Task: estimate the a learned potential, harmonic, on a structure that the potential relaxed and DFT didn't result for monoclinic TlInSe$_2$ (P2/m).
Answer: MLIP ratio of the top to the bottom of the first phonon gap (1 if gapless) 1, zero-point energy from a machine-learned potential 18.7 meV atom⁻¹ and harmonic lattice entropy at 298 K from ML force field phonons 188.8 J/(mol K)

Q: What does a learned potential, harmonic, on a structure that the potential relaxed and DFT didn't give for orthorhombic CsKNaCuSi$_4$ (Ama2)?
A: The MLIP ratio of the top to the bottom of the first phonon gap (1 if gapless) is 1.03, the zero-point energy from a machine-learned potential is 33.3 meV atom⁻¹ and the harmonic lattice entropy at 298 K from ML force field phonons is 288.8 J/(mol K).

Task: estimate the PET-OMat, harmonic (on a structure that the potential relaxed and DFT didn't) result for trigonal ZrNb$_2$Te$_6$ (P$\bar{3}$1m).
Answer: MLIP ratio of the top to the bottom of the first phonon gap (1 if gapless) 1.04, zero-point energy from a machine-learned potential 22.2 meV atom⁻¹, harmonic lattice entropy at 298 K from ML force field phonons 379.8 J/(mol K) and constant-volume heat capacity C$_V$ at 298 K (MLIP, harmonic approximation) 216.9 J/(mol K)

Q: What does a learned potential, harmonic, on a structure that the potential relaxed and DFT didn't give for Ta3Co3Sb4 (I-43d) (element: Sb)?
A: The MLIP ratio of the top to the bottom of the first phonon gap (1 if gapless) is 1.07, the zero-point energy from a machine-learned potential is 30.0 meV atom⁻¹, the harmonic lattice entropy at 298 K from ML force field phonons is 352 J/(mol K), the Sb-projected average phonon frequency ⟨ω⟩ (ML potential) is 155 cm-1 and the 1D u$_{rms}$ (Sb, 298 K, ML potential) is 0.070 angstrom.

Q: What does a learned potential, harmonic, on a structure that the potential relaxed and DFT didn't give for cubic HfH (F$\bar{4}$3m) (element: H)?
A: The MLIP ratio of the top to the bottom of the first phonon gap (1 if gapless) is 7.61, the zero-point energy from a machine-learned potential is 122.5 meV atom⁻¹, the harmonic lattice entropy at 298 K from ML force field phonons is 45.8 J/(mol K), the H-projected average phonon frequency ⟨ω⟩ (ML potential) is 1216 cm-1 and the 1D u$_{rms}$ (H, 298 K, ML potential) is 0.134 angstrom.

Task: estimate the a learned potential, harmonic, on a structure that the potential relaxed and DFT didn't result for monoclinic VNi$_2$Pd$_4$Pt$_3$ (P2/m).
Answer: MLIP ratio of the top to the bottom of the first phonon gap (1 if gapless) 1, zero-point energy from a machine-learned potential 29.2 meV atom⁻¹ and harmonic lattice entropy at 298 K from ML force field phonons 342 J/(mol K)

Q: What does a learned potential, harmonic, on a structure that the potential relaxed and DFT didn't give for PbLuInS4 (Pnma) (element: Pb)?
A: The MLIP ratio of the top to the bottom of the first phonon gap (1 if gapless) is 1.03, the zero-point energy from a machine-learned potential is 31.7 meV atom⁻¹, the harmonic lattice entropy at 298 K from ML force field phonons is 249.9 J/(mol K), the Pb-projected average phonon frequency ⟨ω⟩ (ML potential) is 54 cm-1 and the 1D u$_{rms}$ (Pb, 298 K, ML potential) is 0.141 angstrom.

Task: estimate the PET-MAD, harmonic, on a structure that the potential relaxed and DFT didn't result for K2Nb3Tc3Te6 (P-6).
Answer: MLIP ratio of the top to the bottom of the first phonon gap (1 if gapless) 1.1, zero-point energy from a machine-learned potential 23.8 meV atom⁻¹ and harmonic lattice entropy at 298 K from ML force field phonons 575 J/(mol K)

Q: What does PET-MAD, harmonic (on a structure that the potential relaxed and DFT didn't) give for orthorhombic AcNiSn$_2$ (Cmcm)?
A: The MLIP ratio of the top to the bottom of the first phonon gap (1 if gapless) is 1.09, the zero-point energy from a machine-learned potential is 20.5 meV atom⁻¹, the harmonic lattice entropy at 298 K from ML force field phonons is 175.2 J/(mol K) and the constant-volume heat capacity C$_V$ at 298 K (MLIP, harmonic approximation) is 97.2 J/(mol K).

Task: estimate the a learned potential, harmonic, on a structure that the potential relaxed and DFT didn't result for CsSbS2 (C2/c).
Answer: MLIP ratio of the top to the bottom of the first phonon gap (1 if gapless) 1.2, zero-point energy from a machine-learned potential 27.6 meV atom⁻¹ and harmonic lattice entropy at 298 K from ML force field phonons 167.2 J/(mol K)

Q: What does a learned potential, harmonic, on a structure that the potential relaxed and DFT didn't give for CsVWO6 (P1)?
A: The MLIP ratio of the top to the bottom of the first phonon gap (1 if gapless) is 1.1, the zero-point energy from a machine-learned potential is 69.5 meV atom⁻¹ and the harmonic lattice entropy at 298 K from ML force field phonons is 200.7 J/(mol K).

Task: estimate the a learned potential, harmonic, on a structure that the potential relaxed and DFT didn't result for cubic Ba$_3$In$_3$Ge$_{20}$ (Pm$\bar{3}$n) (element: Ba).
Answer: MLIP ratio of the top to the bottom of the first phonon gap (1 if gapless) 1, zero-point energy from a machine-learned potential 27.1 meV atom⁻¹, harmonic lattice entropy at 298 K from ML force field phonons 1022 J/(mol K), Ba-projected average phonon frequency ⟨ω⟩ (ML potential) 44 cm-1 and 1D u$_{rms}$ (Ba, 298 K, ML potential) 0.178 angstrom

Task: estimate the a learned potential, harmonic, on a structure that the potential relaxed and DFT didn't result for NaYPt2P2 (P63/mmc).
Answer: MLIP ratio of the top to the bottom of the first phonon gap (1 if gapless) 1.8, zero-point energy from a machine-learned potential 31.4 meV atom⁻¹ and harmonic lattice entropy at 298 K from ML force field phonons 215.4 J/(mol K)

Q: What does PET-OMAD, harmonic (on a structure that the potential relaxed and DFT didn't) give for rhombohedral RbCu$_3$Se$_2$ (R$\bar{3}$m) (element: Cu)?
A: The MLIP ratio of the top to the bottom of the first phonon gap (1 if gapless) is 1.04, the zero-point energy from a machine-learned potential is 24.3 meV atom⁻¹, the harmonic lattice entropy at 298 K from ML force field phonons is 254.4 J/(mol K), the constant-volume heat capacity C$_V$ at 298 K (MLIP, harmonic approximation) is 142.8 J/(mol K), the Cu-projected average phonon frequency ⟨ω⟩ (ML potential) is 140 cm-1 and the 1D u$_{rms}$ (Cu, 298 K, ML potential) is 0.146 angstrom.

Task: estimate the a learned potential, harmonic, on a structure that the potential relaxed and DFT didn't result for monoclinic Be$_7$NbO$_9$F (P2).
Answer: MLIP ratio of the top to the bottom of the first phonon gap (1 if gapless) 1, zero-point energy from a machine-learned potential 107.2 meV atom⁻¹ and harmonic lattice entropy at 298 K from ML force field phonons 166 J/(mol K)

Task: estimate the a learned potential, harmonic, on a structure that the potential relaxed and DFT didn't result for NaAlF4 (Pnma).
Answer: MLIP ratio of the top to the bottom of the first phonon gap (1 if gapless) 1, zero-point energy from a machine-learned potential 61.3 meV atom⁻¹ and harmonic lattice entropy at 298 K from ML force field phonons 130.2 J/(mol K)

Q: What does a learned potential, harmonic, on a structure that the potential relaxed and DFT didn't give for Sc2ZrO5 (P-1)?
A: The MLIP ratio of the top to the bottom of the first phonon gap (1 if gapless) is 1, the zero-point energy from a machine-learned potential is 71.7 meV atom⁻¹ and the harmonic lattice entropy at 298 K from ML force field phonons is 128.8 J/(mol K).

Task: estimate the a learned potential, harmonic, on a structure that the potential relaxed and DFT didn't result for monoclinic Rh$_3$Te$_4$ (C2/m) (element: Te).
Answer: MLIP ratio of the top to the bottom of the first phonon gap (1 if gapless) 1, zero-point energy from a machine-learned potential 29.6 meV atom⁻¹, harmonic lattice entropy at 298 K from ML force field phonons 241.5 J/(mol K), Te-projected average phonon frequency ⟨ω⟩ (ML potential) 149 cm-1 and 1D u$_{rms}$ (Te, 298 K, ML potential) 0.073 angstrom

Task: estimate the a learned potential, harmonic, on a structure that the potential relaxed and DFT didn't result for monoclinic Ta$_2$Co$_3$NiH (Cm) (element: H).
Answer: MLIP ratio of the top to the bottom of the first phonon gap (1 if gapless) 1.03, zero-point energy from a machine-learned potential 61.5 meV atom⁻¹, harmonic lattice entropy at 298 K from ML force field phonons 200.2 J/(mol K), H-projected average phonon frequency ⟨ω⟩ (ML potential) 1248 cm-1 and 1D u$_{rms}$ (H, 298 K, ML potential) 0.142 angstrom

Task: estimate the a learned potential, harmonic, on a structure that the potential relaxed and DFT didn't result for tetragonal Cd$_2$Pb$_3$ (I4/mmm).
Answer: MLIP ratio of the top to the bottom of the first phonon gap (1 if gapless) 1, zero-point energy from a machine-learned potential 10.3 meV atom⁻¹ and harmonic lattice entropy at 298 K from ML force field phonons 306.5 J/(mol K)

Task: estimate the PET-MAD, harmonic (on a structure that the potential relaxed and DFT didn't) result for rhombohedral PtCuBe$_4$ (R3m).
Answer: MLIP ratio of the top to the bottom of the first phonon gap (1 if gapless) 1.16, zero-point energy from a machine-learned potential 63.2 meV atom⁻¹, harmonic lattice entropy at 298 K from ML force field phonons 123.0 J/(mol K) and constant-volume heat capacity C$_V$ at 298 K (MLIP, harmonic approximation) 117.0 J/(mol K)

Task: estimate the a learned potential, harmonic, on a structure that the potential relaxed and DFT didn't result for KNa3Ca4B4O12 (P1).
Answer: MLIP ratio of the top to the bottom of the first phonon gap (1 if gapless) 1.36, zero-point energy from a machine-learned potential 84.3 meV atom⁻¹ and harmonic lattice entropy at 298 K from ML force field phonons 458 J/(mol K)

Q: What does a learned potential, harmonic, on a structure that the potential relaxed and DFT didn't give for orthorhombic Cs$_2$AgAlC$_6$ (Pmm2)?
A: The MLIP ratio of the top to the bottom of the first phonon gap (1 if gapless) is 1.14, the zero-point energy from a machine-learned potential is 79.9 meV atom⁻¹ and the harmonic lattice entropy at 298 K from ML force field phonons is 281 J/(mol K).

Q: What does PET-MAD, harmonic (on a structure that the potential relaxed and DFT didn't) give for tetragonal BeCrO$_4$ (I$\bar{4}$)?
A: The MLIP ratio of the top to the bottom of the first phonon gap (1 if gapless) is 1.35, the zero-point energy from a machine-learned potential is 88.9 meV atom⁻¹, the harmonic lattice entropy at 298 K from ML force field phonons is 102.0 J/(mol K) and the constant-volume heat capacity C$_V$ at 298 K (MLIP, harmonic approximation) is 97.8 J/(mol K).

Task: estimate the a learned potential, harmonic, on a structure that the potential relaxed and DFT didn't result for cubic Ca$_4$Ga$_3$Al$_3$O$_{12}$Te (P$\bar{4}$3n).
Answer: MLIP ratio of the top to the bottom of the first phonon gap (1 if gapless) 1.05, zero-point energy from a machine-learned potential 71.5 meV atom⁻¹ and harmonic lattice entropy at 298 K from ML force field phonons 481 J/(mol K)

Q: What does a learned potential, harmonic, on a structure that the potential relaxed and DFT didn't give for orthorhombic Sc$_2$Sn (Pnma)?
A: The MLIP ratio of the top to the bottom of the first phonon gap (1 if gapless) is 1, the zero-point energy from a machine-learned potential is 30.1 meV atom⁻¹ and the harmonic lattice entropy at 298 K from ML force field phonons is 101.1 J/(mol K).

Task: estimate the a learned potential, harmonic, on a structure that the potential relaxed and DFT didn't result for ZrMo (Pm-3m).
Answer: MLIP ratio of the top to the bottom of the first phonon gap (1 if gapless) 1, zero-point energy from a machine-learned potential 25.3 meV atom⁻¹ and harmonic lattice entropy at 298 K from ML force field phonons 75.6 J/(mol K)

Q: What does PET-MAD, harmonic (on a structure that the potential relaxed and DFT didn't) give for tetragonal CaSc$_5$Al$_4$ (P4/mmm) (element: Ca)?
A: The MLIP ratio of the top to the bottom of the first phonon gap (1 if gapless) is 1.1, the zero-point energy from a machine-learned potential is 36.3 meV atom⁻¹, the harmonic lattice entropy at 298 K from ML force field phonons is 298 J/(mol K), the constant-volume heat capacity C$_V$ at 298 K (MLIP, harmonic approximation) is 230 J/(mol K), the Ca-projected average phonon frequency ⟨ω⟩ (ML potential) is 142 cm-1 and the 1D u$_{rms}$ (Ca, 298 K, ML potential) is 0.115 angstrom.

Q: What does a learned potential, harmonic, on a structure that the potential relaxed and DFT didn't give for trigonal Cs$_2$NaIrI$_6$ (P$\bar{3}$m1) (element: Cs)?
A: The MLIP ratio of the top to the bottom of the first phonon gap (1 if gapless) is 1.24, the zero-point energy from a machine-learned potential is 16.5 meV atom⁻¹, the harmonic lattice entropy at 298 K from ML force field phonons is 514 J/(mol K), the Cs-projected average phonon frequency ⟨ω⟩ (ML potential) is 46 cm-1 and the 1D u$_{rms}$ (Cs, 298 K, ML potential) is 0.207 angstrom.

Task: estimate the a learned potential, harmonic, on a structure that the potential relaxed and DFT didn't result for hexagonal CsBaAu$_4$ (P6/mmm) (element: Au).
Answer: MLIP ratio of the top to the bottom of the first phonon gap (1 if gapless) 1, zero-point energy from a machine-learned potential 13.4 meV atom⁻¹, harmonic lattice entropy at 298 K from ML force field phonons 324.0 J/(mol K), Au-projected average phonon frequency ⟨ω⟩ (ML potential) 70 cm-1 and 1D u$_{rms}$ (Au, 298 K, ML potential) 0.128 angstrom

Q: What does a learned potential, harmonic, on a structure that the potential relaxed and DFT didn't give for tetragonal Hf$_2$PdGe$_2$ (I4/mmm) (element: Ge)?
A: The MLIP ratio of the top to the bottom of the first phonon gap (1 if gapless) is 1, the zero-point energy from a machine-learned potential is 24.4 meV atom⁻¹, the harmonic lattice entropy at 298 K from ML force field phonons is 203.0 J/(mol K), the Ge-projected average phonon frequency ⟨ω⟩ (ML potential) is 193 cm-1 and the 1D u$_{rms}$ (Ge, 298 K, ML potential) is 0.079 angstrom.

Q: What does a learned potential, harmonic, on a structure that the potential relaxed and DFT didn't give for hexagonal KTaTe$_2$ (P$\bar{6}$m2) (element: Te)?
A: The MLIP ratio of the top to the bottom of the first phonon gap (1 if gapless) is 1, the zero-point energy from a machine-learned potential is 24.5 meV atom⁻¹, the harmonic lattice entropy at 298 K from ML force field phonons is 155.6 J/(mol K), the Te-projected average phonon frequency ⟨ω⟩ (ML potential) is 134 cm-1 and the 1D u$_{rms}$ (Te, 298 K, ML potential) is 0.083 angstrom.